Calculated properties

According to vdW-DF3-opt2, ScTe₂ [No. 164] has a unit-cell volume (Z = 1) of 87.69 Å³ and a volume per atom of 29.23 Å³.
According to MACE-MPA-0 (machine-learned potential), Cs₂I₆Sn [No. 225] has a unit-cell volume of 1736 Å³ and a number of atoms in the cell of 36.
At the r²SCAN level, O₄PtS [No. 15] shows a unit-cell volume (24 atoms) of 345.4 Å³ and a volume per atom of 14.39 Å³.
At the MACE-MPA-0 (machine-learned potential) level, Sn3S2Te [I4/mmm] shows a unit-cell volume of 333.8 Å³ and a number of atoms in the cell of 12.
According to MACE-MPA-0+D3(BJ) (machine-learned potential), CaS₃Sr₂ [No. 164] has a unit-cell volume of 152.1 Å³, a number of atoms in the cell of 6 and a volume per atom of 25.35 Å³.
According to GGA-PBEsol, AuS₂ScSeSn [No. 63] has a unit-cell volume (24 atoms) of 538.1 Å³.
According to SevenNet-l3i5+D3(BJ) (machine-learned potential), ordered Mg₀.₅Zn₀.₅O [No. 187] has a unit-cell volume of 45.36 Å³ and a number of atoms in the cell of 4.
At the optB86b-vdW level, C₁₅H₁₀O₂ [No. 2] shows a unit-cell volume of 494.2 Å³, a number of atoms in the cell of 54 and a volume per atom of 9.153 Å³.
According to r²SCAN, B₂OsRu [No. 44] has a unit-cell volume of 82.00 Å³ and a number of formula units Z of 2.
At the GGA-PBEsol level, HfMnSi [No. 62] shows a unit-cell volume (Z = 4) of 175.1 Å³ and a volume per atom of 14.59 Å³.
At the HSE level, HfP₂S₂Zr [No. 44] shows a unit-cell volume of 212.5 Å³ and a number of atoms in the cell of 12.
According to EAM (force field), Ag₃Pd₄ [No. 139] has a unit-cell volume (14 atoms) of 219.2 Å³.
At the PET-OMat-S (machine-learned potential) level, Rh5CoAl4 [P4/mmm] shows a unit-cell volume of 134.2 Å³ and a number of atoms in the cell of 10.
According to r²SCAN, Ga₃Ti₅ [No. 65] has a unit-cell volume (16 atoms) of 253.7 Å³ and a volume per atom of 15.86 Å³.
According to GGA-PBEsol, C₂SiTiW₂ [No. 8] has a unit-cell volume of 143.6 Å³ and a number of formula units Z of 2.
According to r²SCAN, Ba₃Cs₂O [No. 59] has a unit-cell volume of 880.3 Å³, a number of atoms in the cell of 12 and a volume per atom of 73.36 Å³.
According to r²SCAN, IrTa₄ [No. 87] has a unit-cell volume of 171.6 Å³ and a number of formula units Z of 2.
According to SevenNet-l3i5 (machine-learned potential), Ag₂CuNiSn₄ [No. 12] has a unit-cell volume of 340.8 Å³ and a number of formula units Z of 2.
At the r²SCAN level, ordered Rb₀.₅K₀.₅S₃ [No. 12] shows a unit-cell volume (16 atoms) of 456.4 Å³.
According to HSEsol, chalcopyrite CdGeP₂ [No. 122] has a unit-cell volume (Z = 4) of 349.9 Å³ and a volume per atom of 21.87 Å³.
According to r²SCAN, Ga₅Hf₂Ni₆ [No. 200] has a unit-cell volume (Z = 3) of 518.7 Å³.
According to SOGGA11, P₄SnTl₂Zn [No. 121] has a unit-cell volume (16 atoms) of 405.0 Å³.
According to HSE, CFeO₄Tl [No. 29] has a unit-cell volume of 420.8 Å³ and a number of atoms in the cell of 28.
According to HISS, CsGeBiCl6 [P312] has a unit-cell volume (9 atoms) of 330.4 Å³.